| Formula | Space group | System | Method | Result |
|---|---|---|---|---|
| copper niobium sulfide CuNbS3 | Pnma, no. 62 | niobium vacancy defect (Vac_Nb), in the growth limit that most favours this defect | r2SCAN with HSE06 band edges | formation energy with Fermi level in mid gap 1.90 eV |
| Ba2TiO4 (dibarium titanate) | I4/mmm, no. 139 | electrons in the conduction band | HSE06 + SOC | highest power factor over relaxation time (300 K) 8.8 ×10¹⁰ W/(m K² s); highest power factor over relaxation time (600 K) 17 ×10¹⁰ W/(m K² s); highest power factor over relaxation time (900 K) 25 ×10¹⁰ W/(m K² s) |
| strontium lanthanum platinum oxide Sr2LaPtO6 | P2_1/c, no. 14 | - | DFT-r2SCAN | rms displacement at 298 K (Sr, a) 0.098 Å; rms displacement at 298 K (Sr, b) 0.094 Å; rms displacement at 298 K (Sr, c) 0.099 Å; rms displacement at 298 K (La, a) 0.077 Å; rms displacement at 298 K (La, b) 0.074 Å; rms displacement at 298 K (La, c) 0.080 Å |
| Ba8RhP3Cl4 | R-3m, no. 166 | - | r2SCAN + SOC | valence spin splitting 0.00 meV; valence spin splitting coefficient α 0.00 eV Å; conduction spin splitting 0.00 meV; conduction spin splitting coefficient α 0.00 eV Å |